6R-PbI2 [R-3m, #166], conduction electrons; HSE06 + spin-orbit coupling; highest power factor over relaxation time (300 K) 5.8 ×10¹⁰ W/(m K² s); highest power factor over relaxation time (600 K) 13 ×10¹⁰ W/(m K² s); highest power factor over relaxation time (900 K) 19 ×10¹⁰ W/(m K² s)
γ-P3N5 [Imm2, #44]; r²SCAN; density 3.61 g/cm³; energy above competing phases 88 meV/atom; cohesive energy 4.60 eV/atom; vs measured: density 3.65 g/cm³ (γ)
a-In28.7Zn14.1O57.2; r²SCAN+rVV10 (remark: a learned potential made the glass); density 6.498 g/cm³; Young's modulus 99.825 GPa; mean coordination of the cations 5.067; mean bond length 2.112 Å; formation energy -1.698 eV/atom
trigonal PbMnPtO6 (lead manganese platinum oxide) [P-31c, #163]; r²SCAN; electrons per atom (filled shells, Pt 5d) 7.5; band centre from the valence band top (filled shells, Pt 5d) -3.97 eV; electrons per atom (filled shells, O 2p) 4.9; band centre from the valence band top (filled shells, O 2p) -3.61 eV
tetragonal Sr2BiFeO6 (strontium bismuth iron oxide) [I4/m, #87]; r²SCAN+U; quadrupole coupling size (Bi) 26.8 MHz; highest NQR line (Bi) 4.47 MHz; field gradient Vzz (Fe) 1.25 ×10²¹ V/m²; field gradient's asymmetry (Fe) 0.00
triclinic Fe3Al2Si3 (iron aluminum silicide) [P-1, #2], T/K = 600; r²SCAN; lattice thermal conductivity (a) 5.3 W/(m K); lattice thermal conductivity (b) 5.9 W/(m K); lattice thermal conductivity (c) 5.3 W/(m K)
La2Cu2O2TeS [P4mm], N on S's site, in the growth that favours it most; r²SCAN with HSE06 band edges (remark: further charges may be stable); formation energy with Fermi level at valence band top (charge 0) 3.81 eV; formation energy with Fermi level at valence band top (charge -1) 4.23 eV
orthorhombic Yb2Pd3Ge5 (ytterbium palladium germanide) [Ibam, #72]; r²SCAN; electrons per atom (filled shells, Ge 4s) 1.3; band centre from the Fermi level (filled shells, Ge 4s) -8.89 eV; electrons per atom (filled shells, Ge 4p) 2.7; band centre from the Fermi level (filled shells, Ge 4p) -3.56 eV